Crystal; Symmetry; Functional; Result
Rb₂MnFeH₆; P3̄m1, no. 164; r²SCAN; "field gradient Vzz (Rb) 5.23 ×10²¹ V/m²; field gradient's asymmetry (Rb) 0.00; quadrupole coupling size (Rb) 16.9 MHz; highest NQR line (Rb) 8.44 MHz; field gradient Vzz (Mn) -13.5 ×10²¹ V/m²; field gradient's asymmetry (Mn) 0.00"
KCu₃O₄; P4/mmm, no. 123; r²SCAN+U; bulk modulus 61 GPa